Q: What does GGA-PBE give for ordered CdInAl0.5Ga0.5O4 in C2/m?
A: The unit cell volume is 360.7 Å³ and the number of atoms in the cell is 28.

Q: What does GGA-PBEsol give for HfWO4 in Pc?
A: The cell volume is 129.4 Å³ and the number of atoms in the cell is 12.

Task: estimate the DFT-LDA result for Mg3Sb2 in P-3m1.
Answer: unit-cell volume (Z = 1) 124.6 Å³

Q: What does GGA-PBEsol give for the magnesium cadmium zinc telluride MgCd2Zn3Te6 in Cm?
A: The unit cell volume (24 atoms) is 739.6 Å³.

Q: What does HSE give for BaGa2As2O7 in R32?
A: The unit-cell volume (hexagonal axes) is 626.6 Å³, the number of atoms in the cell is 36 and the volume per atom is 17.41 Å³.

Task: estimate the MACE-MPA-0 (machine-learned potential) result for Heusler MnCo2Si.
Answer: cell volume (Z = 4) 176.2 Å³

Q: What does PET-OMat-S (machine-learned potential) give for Y2NiSiO6 in P4/mmm?
A: The unit-cell volume is 104.3 Å³ and the number of atoms in the cell is 10.

Q: What does GGA-PBE give for Ba2AlF7 in P42/m?
A: The unit cell volume is 353.6 Å³ and the number of atoms in the cell is 20.

Q: What does GGA-PBEsol give for the nickel gallium silicide Ni5GaSi in P4/mmm?
A: The unit cell volume is 80.20 Å³ and the number of formula units Z is 1.

Q: What does r²SCAN give for Mg3CdPdPtCu6 in R3m?
A: The cell volume (hexagonal axes) is 533.1 Å³ and the number of formula units Z is 3.

Task: estimate the rVV10 result for C10H6O2 in P-1.
Answer: unit cell volume 351.1 Å³, number of formula units Z 2 and volume per atom 9.753 Å³

Task: estimate the r2SCAN+U result for double perovskite yttrium nickel manganite.
Answer: volume of the conventional unit cell (20 atoms) 217.0 Å³

Task: estimate the r²SCAN result for the Sr-Rh-Al compound SrRhAl in P4/nmm.
Answer: unit cell volume (6 atoms) 142.2 Å³ and volume per atom 23.70 Å³

Q: What does r²SCAN give for GaB2Sb3 in P3m1?
A: The unit-cell volume is 128.5 Å³, the number of formula units Z is 1 and the volume per atom is 21.42 Å³.

Task: estimate the GGA-PBEsol result for the aluminum indium tungsten oxide AlIn5WO12 in P1.
Answer: volume of the conventional unit cell (Z = 1) 225.6 Å³

Q: What does rev-vdW-DF2 give for SnReS2Se2 in P2/m?
A: The unit cell volume (6 atoms) is 129.1 Å³.